With HSE06, we obtain for NaNiScF6 [P-31c] a computed electronic band gap of 6.60 eV.
Calculations on Nb2NiAl3 [P63/mmc] (+2.4% biaxial strain in the (10-10) plane, other dimensions held) with r²SCAN yield a computed electronic band gap of 0.00 eV.
Calculations on V2W5Mo5 [C2/m] with r²SCAN yield a ρλ product along the least favorable axis of 9.96 ×10⁻¹⁶ Ω m².
Calculations on cubic ZIS (calculated at 600 K) with r²SCAN yield a 3rd-order/2nd-order force ratio in percent for thermal displacements with classical statistics of 26, a percentage contribution of four-phonon processes to the scattering of heat-carrying phonons of 16 and a percentage of lattice thermal conductivity from wave-like tunnelling of 12.